Simulation summary

| compound | space group | functional | remark | result |
|---|---|---|---|---|
| orthorhombic bismuth manganite | Pnma | r2SCAN+U and HSE06 | - | electronic part of the relative permittivity (ε$_{el}$) 7.07; ε$_{ionic}$ 66.1; n 2.66; n$_{max}$ − n$_{min}$ 0.141; reflectance in the transparent region below the gap 0.206; electronic polarizability 9.67 Å³ per formula unit |
| CaY3Ga2 | Pmc21 | r2SCAN | - | relative change in magnetic moment per unit volumetric strain, (dM/M)/(dV/V) 1.00; bulk modulus 48.1 GPa |
| LuCuS2 | P3m1 | r2SCAN + spin-orbit coupling | - | undoped Seebeck coefficient at 900 K -157 μV K⁻¹ |
| tetragonal GaSbOS$_{2}$ | P4/nmm | r2SCAN+D3(BJ) | - | ΔE$_{f}$ -0.65 eV atom⁻¹ |
| orthorhombic MgAg$_{3}$Sn | Cmcm | r2SCAN | metallic, and in good metals electrons carry most of the heat | electronic contribution to the thermal conductivity at 300 K (Wiedemann–Franz law) 60 W/m·K; bulk-to-shear modulus ratio 3.86; compressional wave velocity 3.58 km s⁻¹; transverse sound velocity 1.57 km s⁻¹; mean sound speed 1.77 km s⁻¹; Debye temperature (Θ$_{D}$) 198 K; minimum lattice thermal conductivity κ$_{min}$ 0.53 W/m·K |
| Sr2Pt4CuP3 | P-4m2 | r2SCAN | - | mean Bader charge on strontium atoms 1.42 e; mean Bader charge on platinum atoms -0.62 e; mean Bader charge on copper atoms 0.19 e; mean Bader charge on phosphorus atoms -0.18 e |
| MgIn10Se10S6 | R3m | r2SCAN | - | ΔE$_{f}$ -0.76 eV atom⁻¹ |
| orthorhombic CaPdSb$_{2}$ | Cmcm | r2SCAN+rVV10 | - | abs. cross section per particle volume (small sphere in water, 400–700 nm) 19 μm²/μm³; abs. cross section per particle volume (small sphere in water, 700–1350 nm) 7.7 μm²/μm³ |